First-principles data

tetragonal AlInP2 (112) [zincblende (110)] deposited on cubic Si (110), fit 2 by r²SCAN+rVV10 (remark: not checked against measurements) → valence offset (film less substrate) -0.46 eV, conduction offset (film less substrate) 0.60 eV
cubic ZnSe (110) deposited on TiO2 (112) [I41/amd], fit 2 by r²SCAN+rVV10 with HSE06 band edges → valence offset (film less substrate) 2.47 eV, conduction offset (film less substrate) 1.22 eV
cubic AlAs (100) deposited on cubic GaAs (100), fit 2 by r²SCAN+rVV10 with HSE06 band edges → valence offset (film less substrate) -0.613 eV, conduction offset (film less substrate) 0.0611 eV; vs observed: the interface of GaAs with AlAs: valence band offset 0.44 eV (in size, photoemission), conduction band offset 0.29 eV (AlAs's edge is the higher, 300 K)
monoclinic CaGa4O7 (110) deposited on rhombohedral NaLuS2 (10-14) by r²SCAN+rVV10 with HSE06 band edges → valence offset (film less substrate) -1.83 eV, conduction offset (film less substrate) -0.597 eV
monoclinic V2O5 (001) deposited on InSe (0001) [P63/mmc] by r²SCAN+rVV10 with HSE06 band edges → valence offset (film less substrate) -2.46 eV, conduction offset (film less substrate) -0.749 eV
tetragonal Ba2SnO4 (001) deposited on cubic CsPbF3 (100) by r²SCAN+rVV10 with HSE06 band edges → valence offset (film less substrate) -1.32 eV
P4/nmm PrOCl(001) on F-43m VFeSb(100) by r²SCAN+rVV10 with HSE06 band edges (remark: 4f levels left out) → valence offset (film less substrate) -3.54 eV, conduction offset (film less substrate) 0.91 eV
R3m InSe(0001) on P-3m1 HfS2(0001) by r²SCAN+rVV10 with HSE06 band edges → valence offset (film less substrate) 1.06 eV, conduction offset (film less substrate) 0.33 eV